Simulation summary

Mg30AlTiO32 in P4/mmm
functional: r2SCAN+U
electron effective mass for density of states calculations: 0.23 m0
electron effective density of states (Nc) at 300 K: 2.9e+18 cm^-3
separation between the lowest conduction band and the next one of the same spin: 2.57 eV
exchange splitting between the conduction band minima of the two spin channels: 0.11 eV
density of states effective mass of holes: 12 m0
effective density of states at the valence band edge at 300 K: 1.1e+21 cm^-3